Simulation summary

Crystal & Space group & System & Theory & Remark & Result \\
\hline
FePbGe & Pbcm, orthorhombic & - & MACE-MPA-0 (machine-learned potential) & - & VRH shear modulus G 23.16 GPa; E_Hill 60.62 GPa; maximum zone-centre vibrational frequency of the computational cell 182.5 1/cm; relative energy vs. Ima2 ordering -71.51 meV per atom; Hill-averaged Poisson ratio 0.309; longitudinal wave velocity of the polycrystalline aggregate 2.907 km/s \\
cesium metaborate (CsBO₂) & R3̄c, rhombohedral & - & r2SCAN & - & m_h (∥ ab) 13 m_e; hole effective mass along the c axis 12 m_e \\
MgZrIrIn & F4̄3m, cubic & - & r2SCAN & - & largest linear electro-optic coefficient 1.05 pm/V; largest EO figure of merit n³r 84.3 pm/V; largest electro-optic n³r normalised to the permittivity along the field 2.37 pm/V; n 4.311 \\
indium oxyfluoride (InOF) & Fddd, orthorhombic & (001) face, top layer a half layer of F, then O, from the bulk band edges & HSE06 & - & conduction band minimum below the vacuum level 6.21 eV \\
beta-manganese(II) sulfide & F4̄3m, cubic & - & vdW-DF-cx & - & calculated minimum direct band gap 1.20 eV \\
Sr₂GaAlS₅ & Cmc2₁, orthorhombic & - & r2SCAN & - & electron density-of-states effective mass 0.72 m_e; CB effective density of states at 300 K 1.5e+19 cm^-3; splitting between the lowest and second-lowest conduction bands 0.21 eV; hole mass 1.1 m_e; density-of-states mass m_d* for holes 1.6 m_e; 300 K effective density of valence-band states N_V 4.9e+19 cm^-3 \\
ordered Hf₀.₅Ti₀.₅Si & P2₁/m, monoclinic & - & HSE06 & - & calculated band gap in the presence of spin-orbit coupling 0.00 eV \\
TiIrHgAl & F-43m & - & rVV10 & without LO-TO splitting & highest-frequency Γ mode without LO–TO splitting 228 1/cm \\